Within HSE06+D3, Hg3AsS4Cl (#186) is found to have a V/N of 23 Å³/atom.

Within phonons alone in PBEsol, at 300 K, with spin-orbit coupling, HfZnGa2 (#123) is found to have an electron-phonon resistivity at room temperature (SOC included) of 8.69 uOhm cm and an electron λ_mfp (300 K, with SOC) of 15.7 nm.

Within r2SCAN, NdPO4 (#14) is found to have a root mean square displacement (RMSD) of O along the crystallographic a axis at 298 K of 0.083 Å, an O rms displacement from equilibrium along b, ⟨u_b²⟩^(1/2), at 298 K of 0.089 Å and a u_rms,∥c(O, 298 K) of 0.086 Å.

Within r2SCAN, Sc4CSe (C2/c) is found to have a density of electronic states at εF of 0.75 per eV per atom.

RhIn2Sn (#63) was studied in r2SCAN, where its intensity reflection coefficient at 450 nm equals 58 %, its intensity reflection coefficient at 550 nm equals 62 %, its intensity reflection coefficient at 633 nm equals 60 % and its intensity reflection coefficient at 650 nm equals 60 %.

Y3Pd5Al (#74) was studied in r2SCAN, where its average Bader charge of Y equals 1.74 e, its average Bader charge of Pd equals -1.37 e and its average Bader charge of Al equals 1.62 e.

LiCu2P2 (I4/mmm) was studied in r2SCAN, where its maximum ρλ over the transport axes equals 17.5 ×10⁻¹⁶ Ω m².

A Ca_Y center in Y6SeO12 (#148) was studied in r²SCAN with HSE06 band edges, where its unpaired electron number in the q = +1 state equals 0.00, its unpaired electron number in the q = 0 state equals 1 and its unpaired electron number in the q = -1 state equals 0.00.

YOF (#62) was studied in r2SCAN, where its net spin moment equals 0.0 μ_B/atom.

Holes in KNaO (P4/nmm) was studied in HSE06 with spin–orbit coupling, where its S (300 K, doping 1e+18 cm⁻³) equals 718 μV K⁻¹, its S (300 K, doping 1e+19 cm⁻³) equals 521 μV K⁻¹, its S (300 K, doping 1e+20 cm⁻³) equals 326 μV K⁻¹ and its S (300 K, doping 1e+21 cm⁻³) equals 151 μV K⁻¹.

Within r2SCAN, a (011)-oriented CuCrHfS4 surface (#74) (terminated by half a layer of Cr over Cu, from the bulk band edges) is found to have a surface ionization energy of 4.9 eV.

Within HSE06, Ca2YMn3O9 (#62) is found to have a computed band gap of 0.0 eV.